First-principles data

Formula, Space group, Method, Remark, Result
AlCuPd2, I4/mmm, r2SCAN, -, volume of the conventional unit cell 108.6 Å³; number of atoms in the cell 8
Cr2La2O3Se2, I4/mmm, PET-OMat-S (machine-learned potential), not the ground state, volume of the conventional unit cell 328.5 Å³; number of atoms in the cell 18
LiSr3IrO6, R-3c, MACE-MPA-0 (machine-learned potential), -, "volume of the conventional unit cell (hexagonal axes, Z = 6) 929.6 Å³"
PtZnZr4, Cmmm, BLYP, -, volume of the conventional unit cell (12 atoms) 253.2 Å³; volume per atom 21.10 Å³
Co8ScTi3, R3m, MACE-MPA-0 (machine-learned potential), -, "volume of the conventional unit cell (hexagonal axes, 36 atoms) 462.3 Å³"
Ag2CdPb, F-43m, r2SCAN, -, volume of the conventional unit cell (Z = 4) 347.0 Å³
NaO2W, R-3m, PBEsol, -, volume of the conventional unit cell (hexagonal axes) 123.3 Å³; number of atoms in the cell 12
LaFe9Ge4, I4/mcm, r2SCAN, -, volume of the conventional unit cell 813.1 Å³; number of atoms in the cell 56; volume per atom 14.52 Å³
K27Li5Si32, R3, HSE06, -, volume of the conventional unit cell (hexagonal axes) 5879 Å³; number of atoms in the cell 192; volume per atom 30.62 Å³
LaO6SbTi, P2/c, r2SCAN, -, volume of the conventional unit cell 245.0 Å³; number of formula units Z 2; volume per atom 13.61 Å³
BaO6PbSnTi, Ama2, SevenNet-l3i5 (machine-learned potential), -, volume of the conventional unit cell (Z = 4) 626.3 Å³
CrF6Pb, R-3, PBEsol, doubtful, "volume of the conventional unit cell (hexagonal axes, 24 atoms) 368.2 Å³"
delafossite AgInO2, R-3m, MS2, -, "volume of the conventional unit cell (hexagonal axes, Z = 3) 176.1 Å³"
Ga2Ru3V, P4/mmm, r2SCAN, -, volume of the conventional unit cell (Z = 1) 80.52 Å³
YPtBi, F-43m, PET-OMat-S (machine-learned potential), -, volume of the conventional unit cell 307.1 Å³; number of formula units Z 4
Hg(C5H3N6)2·2H2O, P21/c, r2SCAN+rVV10, -, volume of the conventional unit cell (Z = 2) 716.8 Å³; volume per atom 10.24 Å³
Mg2O4Ta, Cc, r2SCAN, -, volume of the conventional unit cell (Z = 8) 630.6 Å³; volume per atom 11.26 Å³
CaLa2Te3, P-3m1, PBEsol, -, volume of the conventional unit cell 192.8 Å³; number of formula units Z 1
MgO2Zn, Cmmm, vdW-DF-cx+U, -, volume of the conventional unit cell 194.1 Å³; number of formula units Z 4
NbPt2Ni, I4/mmm, GAM, -, volume of the conventional unit cell (8 atoms) 118.9 Å³; volume per atom 14.86 Å³
As2Ga3N, P3m1, PBEsol, -, volume of the conventional unit cell (6 atoms) 112.6 Å³
BGdSi, P-6m2, r2SCAN+rVV10, -, volume of the conventional unit cell (Z = 1) 45.90 Å³
Bi2TbTe6Tl3, C2/m, r2SCAN+rVV10, -, volume of the conventional unit cell 831.8 Å³; number of formula units Z 2; volume per atom 34.66 Å³
F4HLiMn2, I41/amd, r2SCAN+U, -, volume of the conventional unit cell 428.2 Å³; number of formula units Z 4